Computed values

Crystal; Symmetry; Case; Theory; Remark; Result
Hf₂Pd₂Ga₃; C2/m, monoclinic; -; r2SCAN meta-GGA; -; "magnitude of CQ(Pd) 82.1 MHz; maximum palladium nuclear quadrupole resonance (NQR) frequency 24.6 MHz"
Ni₂SbO₃; P-1, triclinic; -; r2SCAN+U; -; separation of the two highest valence bands in the VBM spin channel 0.00 eV
SnVO(PO₄); P-1, triclinic; T/K = 600; r2SCAN+U; -; "frequency ω at which the normalized cumulative κL of 100 nm grains reaches 50% 91 1/cm; frequency ω at which the normalized cumulative κL of 100 nm grains reaches 90% 472 1/cm"
P63mc BeO(10-10) on Pm-3m Mg3NF3(100); -; -; r2SCAN+rVV10; -; "ideal work of separation 1.37 J/m2; shortest interatomic distance across the interface 1.84 angstrom; dipole-induced potential shift at the interface 1.07 eV"
CdIn2PbP4; I-4; -; r2SCAN+rVV10; -; ΔEf -0.15 eV per atom
Cr₂Rh₆Pd; C2/m, monoclinic; -; r2SCAN meta-GGA; -; "unscreened plasma frequency 4.49 eV; root-mean-square Fermi velocity 3.41 ×10⁵ m/s; product of electrical resistivity ρ and carrier mean free path λ 9.36 ×10⁻¹⁶ Ω m²; lowest plasma frequency ωp 4.21 eV; Drude plasma energy (maximum over directions) 4.74 eV; ρ0λ along the best axis 8.88 ×10⁻¹⁶ Ω m²"
K₃HgNp₂O₉; P-3m1, trigonal; -; r2SCAN meta-GGA; -; magnetic moment per atom 0.00 μ_B/atom
Lu₂Rh₅B₄; Fmmm, orthorhombic; -; HSE06 hybrid DFT; -; V/N 13.1 Å3/atom
YCo₃P₂; C2/m, monoclinic; -; r2SCAN meta-GGA; -; "Y 4d PDOS per atom integrated over occupied states 2.4; EF-referenced center of mass of the occupied Y 4d partial DOS -3.44 eV; Co 3d PDOS per atom integrated over occupied states 8.0; EF-referenced center of mass of the occupied Co 3d partial DOS -2.01 eV; P 3p PDOS per atom integrated over occupied states 3.7; EF-referenced center of mass of the occupied P 3p partial DOS -5.06 eV"
Zr₄Ru₇As₆; Im-3m, cubic; -; r2SCAN meta-GGA; -; "Re εr at 633 nm wavelength 15; absorptive part ε2 of the complex permittivity for 633 nm light 18"
IrRh₂Pt; R-3m, rhombohedral; -; mBEEF; -; "density of electronic states g(E) within roughly 0.2 eV on either side of the Fermi level 1.197 states/eV per atom; ⟨vF⟩ 4.815 10⁵ m/s"
BaSr₇Mn₂Ti₆O₂₄; Amm2, orthorhombic; -; r2SCAN+U; -; "magnitude of CQ(Mn) 29.8 MHz; maximum manganese nuclear quadrupole resonance (NQR) frequency 8.94 MHz"
Cd₃BeTe₄; I-42m, tetragonal; aluminum incorporated on the beryllium sublattice; r2SCAN+rVV10 with HSE06 band edges; -; "trap level Et − Ev (1+/0) 2.05 eV; trap depth Ec − Et (1+/0) 0.02 eV"
La₃RhGa₃; C2/m, monoclinic; -; r2SCAN meta-GGA; -; "Bader partial charge averaged over La sites 1.29 e; Bader partial charge averaged over Rh sites -1.32 e; Bader partial charge averaged over Ga sites -0.85 e"
cubic CsSnCl3; Pm-3m; -; r2SCAN+rVV10; -; "Cs-site Vzz 0.00 ×10²¹ V/m²; Sn-site Vzz 0.00 ×10²¹ V/m²; Cl-site Vzz 9.65 ×10²¹ V/m²; EFG asymmetry parameter η at the Cl site 0.00; magnitude of CQ(Cl) 19.1 MHz; maximum chlorine nuclear quadrupole resonance (NQR) frequency 9.53 MHz"
Na₃SbO₃; I-43m, cubic; nitrogen incorporated on the oxygen sublattice, in the growth limit that most favours this defect; r2SCAN with HSE06 band edges; further charges may be stable; E_form (EF at midgap) 2.57 eV
HfZr₄C₄; C2/m, monoclinic; -; r2SCAN meta-GGA; -; calculated bandgap energy 0.00 eV
SmOBr; P4/nmm, tetragonal; mobile holes (h⁺); HSE06 hybrid DFT; -; "S (600 K, doping 1e+18 cm⁻³) 758 μV/K; S (600 K, doping 1e+19 cm⁻³) 560 μV/K; S (600 K, doping 1e+20 cm⁻³) 363 μV/K; S (600 K, doping 1e+21 cm⁻³) 173 μV/K"
CdTe/Cd₀.₁₂₅Mg₀.₈₇₅Te interface on a (001) CdTe substrate; -; -; HSE06 + spin-orbit coupling; -; "CBO (Cd₀.₁₂₅Mg₀.₈₇₅Te − CdTe) 0.810 eV; VBO (CdTe − Cd₀.₁₂₅Mg₀.₈₇₅Te) 0.563 eV; calculated Eg(CdTe) 1.27 eV; calculated Eg(Cd₀.₁₂₅Mg₀.₈₇₅Te) 2.64 eV"
Cu₄Al₃(11-20) surface; R3m, rhombohedral; thickness t = 5.4 Å; BLYP; -; E_vac − EF 3.73 eV
Y₂Co₃Ge; P6₃/mmc, hexagonal; -; r2SCAN meta-GGA; -; "ρλ along the worst axis 31.7 ×10⁻¹⁶ Ω m²; spin polarization of the current 7 %"
Al2SnSe4; I4/m; -; r2SCAN + spin-orbit coupling; -; bandgap (r2SCAN, SOC included) 0.74 eV
Cs2Ba2AsSb; P4mm; at 2 GPa; PET-OMAD-S (machine-learned potential); -; V/N 41.9 Å3/atom
ordered Hf₀.₅Zr₀.₅O₂; P-4m2, tetragonal; yttrium incorporated on the zirconium sublattice; the study of a defect in DD-RSH-CAM (with r2SCAN's lattice and size correction); -; "EC − ED (DD-RSH-CAM) 5.05 eV; defect acceptor level above the VBM (DD-RSH-CAM) 1.93 eV; DD-RSH-CAM depth of the defect's deepest level from the nearer band edge 1.93 eV"